First-principles data

Q: What does DFT-r2SCAN give for Cu3AsS4 in Pmn2_1?
A: The cell volume (Z = 2) is 289.2 Å³.

Task: estimate the SevenNet-0+D3(BJ) (machine-learned potential) result for CuPt-ordered Ga2PAs.
Answer: cell volume (hexagonal axes, 12 atoms) 257.0 Å³

Q: What does revTPSS give for CaSnTe2 in P4/mmm?
A: The cell volume is 128.4 Å³ and the number of formula units Z is 1.

Task: estimate the DFT-r2SCAN result for Cu3UO4 in I4/mmm.
Answer: cell volume 178.8 Å³ and number of formula units Z 2

Task: estimate the SOGGA result for Hg3BeSe2Te2 in Pmm2.
Answer: cell volume (Z = 1) 222.3 Å³

Task: estimate the DFT-PBEsol result for CuIr in P4/mmm.
Answer: cell volume 25.81 Å³ and number of formula units Z 1

Task: estimate the PBE+U result for Sr4V2CO9 in Imm2.
Answer: cell volume (32 atoms) 458.2 Å³

Q: What does DFT-PBEsol give for Ti2AlC MAX phase?
A: The cell volume is 109.0 Å³ and the number of formula units Z is 2.